First-principles data

At the r2SCAN+rVV10 with HSE06 band edges level, a cubic Co2MnSi (111) contact to cubic C (111) (remark: this method failed a lab check: a barrier's change between two metals on one substrate) shows an electron barrier of 4.01 eV and a hole barrier of 1.29 eV.
According to DFT-HSE06, the SrPdTeO6 (11-22) surface in P312 (outermost layer O, subsurface 2 O, from the bulk band edges) has a surface electron affinity of 4.37 eV.